First-principles data

According to BEEF-vdW, In4NSb3 in Pmm2 has a conventional cell volume of 247.2 Å³ and a number of atoms in the cell of 8.
At the SevenNet-l3i5 (machine-learned potential) level, CoNiGeSi in Pmn21, orthorhombic shows a conventional cell volume (Z = 2) of 101.0 Å³.